orthorhombic LiCa3Al6O12 [Cmm2, orthorhombic] / r2SCAN, Reuss's bound at 300 K / r2SCAN-calculated K_Reuss at 300 K: 44.1 GPa
tetragonal Fe3Ni2 [I4/mmm, tetragonal] / r2SCAN, Reuss's bound at 300 K / r2SCAN-calculated K_Reuss at 300 K: 177.6 GPa [measured: Fe0.60Ni0.40 (alloy, Fm-3m): bulk modulus = 129 GPa (paramagnetic-state modulus)]